DFT results

[r2SCAN meta-GGA] Ti-Al compound Ti10Al9 (I4/mmm): ρ_calc = 3.90 g/cc, E_compound − E_competing phases = 6 meV/atom, E_coh per atom = 4.59 eV atom⁻¹, D(EF) = 0.77 per eV per atom
[r2SCAN meta-GGA] LaAgGeS4 (Ama2): ρ_calc = 4.57 g/cc, E_compound − E_competing phases = 5 meV/atom, E_coh per atom = 4.36 eV atom⁻¹
[r2SCAN meta-GGA] La(CO3)F (lanthanum carbonate fluoride) (P-62m): ρ_calc = 4.84 g/cc, E_coh per atom = 6.42 eV atom⁻¹
[DFT (PBE)] MnRu (P63/mmc): ρ_calc = 9.99 g/cc, E_compound − E_competing phases = 49 meV/atom, E_coh per atom = 5.29 eV atom⁻¹, D(EF) = 0.97 per eV per atom
[r2SCAN meta-GGA] Cs-K-Pd-Tl compound Cs2KPd3Tl4 (R3m): ρ_calc = 5.81 g/cc, E_coh per atom = 2.45 eV atom⁻¹, D(EF) = 0.92 per eV per atom
[r2SCAN meta-GGA] Fe-Re-Al compound Fe2ReAl (P4/mmm): ρ_calc = 10.49 g/cc, E_compound − E_competing phases = 68 meV/atom, E_coh per atom = 5.26 eV atom⁻¹, D(EF) = 0.24 per eV per atom
[r2SCAN+rVV10] barium lead chloride (Ba3PbCl8) (I4/mmm): ρ_calc = 4.01 g/cc, E_compound − E_competing phases = 26 meV/atom, E_coh per atom = 4.30 eV atom⁻¹
[r2SCAN+rVV10] CsCuZrSe3 (Cmcm): ρ_calc = 5.50 g/cc, E_compound − E_competing phases = -87 meV/atom, E_coh per atom = 4.50 eV atom⁻¹
[DFT (PBE)] YOsIrB2 (F222): ρ_calc = 11.09 g/cc, E_coh per atom = 7.12 eV atom⁻¹, D(EF) = 0.23 per eV per atom
[r2SCAN meta-GGA] Pd2SnTe6 (P-3m1): ρ_calc = 7.44 g/cc, E_compound − E_competing phases = 20 meV/atom, E_coh per atom = 3.05 eV atom⁻¹, D(EF) = 0.48 per eV per atom
[r2SCAN+D4] bismuth zinc telluride (BiZnTe) (R-3m): ρ_calc = 6.96 g/cc, E_compound − E_competing phases = 100 meV/atom, D(EF) = 0.03 per eV per atom
[r2SCAN meta-GGA] barium rhodium silicide (BaRh2Si2) (I4/mmm): ρ_calc = 6.43 g/cc, E_compound − E_competing phases = 20 meV/atom, E_coh per atom = 5.39 eV atom⁻¹, D(EF) = 0.23 per eV per atom
[rev-vdW-DF2] indium niobium sulfide (InNbS2) (P-6m2): ρ_calc = 5.42 g/cc, E_compound − E_competing phases = -19 meV/atom, D(EF) = 0.38 per eV per atom
[r2SCAN meta-GGA] Ba2Zr2Fe2As4O (I4/mmm): ρ_calc = 5.90 g/cc, E_compound − E_competing phases = 76 meV/atom, E_coh per atom = 4.86 eV atom⁻¹, D(EF) = 0.30 per eV per atom
[r2SCAN meta-GGA] Hf-W-Tc compound Hf2WTc3 (Ama2): ρ_calc = 13.50 g/cc, E_compound − E_competing phases = 81 meV/atom, E_coh per atom = 6.92 eV atom⁻¹, D(EF) = 0.96 per eV per atom
[r2SCAN+rVV10] CuPt-ordered InGaP2 (R3m): ρ_calc = 4.50 g/cc, E_compound − E_competing phases = 41 meV/atom, E_coh per atom = 3.59 eV atom⁻¹
[DFT (PBE)] Re-Ir compound ReIr3 (P6_3/mmc): ρ_calc = 21.79 g/cc, E_compound − E_competing phases = -41 meV/atom, E_coh per atom = 7.60 eV atom⁻¹, D(EF) = 0.92 per eV per atom
[r2SCAN+rVV10] thallium silver copper telluride (TlAg2CuTe2) (P-1): ρ_calc = 8.19 g/cc, E_coh per atom = 3.11 eV atom⁻¹
[vdW-DF3-opt2] Cl2O (I41/amd): ρ_calc = 2.37 g/cc
[r2SCAN+U] Ba2Fe2O5 (dibarium ferrite) (Cmcm): ρ_calc = 5.60 g/cc
[r2SCAN+rVV10] lithium lutetium antimonide (Li6LuSb3) (R-3m): ρ_calc = 5.05 g/cc, E_compound − E_competing phases = 5 meV/atom, E_coh per atom = 3.10 eV atom⁻¹
[r2SCAN+rVV10] VKrF4 (P4/mbm): ρ_calc = 3.36 g/cc, E_coh per atom = 4.03 eV atom⁻¹
[r2SCAN meta-GGA] Li2Sn2Te3 (R-3m): ρ_calc = 5.23 g/cc, E_compound − E_competing phases = 40 meV/atom, E_coh per atom = 2.98 eV atom⁻¹
[r2SCAN meta-GGA] Li-Rh compound LiRh8 (I4/mmm): ρ_calc = 11.21 g/cc, E_compound − E_competing phases = 71 meV/atom, E_coh per atom = 4.98 eV atom⁻¹, D(EF) = 1.21 per eV per atom